Calculated properties

1. monoclinic Eu4CmO(BO3)3 [Cm, no. 8]: r²SCAN effective mass of electrons 0.88 m0
2. monoclinic Ba2Sb2Se5 [P2_1, no. 4]: r2SCAN+rVV10 band center ε_4p − E_VBM of occupied Se states -2.21 eV